DFT results

Calculations on Ga2Au3Te4 (C2/c) with r²SCAN+rVV10 yield an enthalpy of formation of -0.1 eV atom⁻¹.

With PBEsol, we obtain for Ti3Mn2O8 (C2/m) (remark: not the ground state) an enthalpy of formation of -2.6 eV atom⁻¹.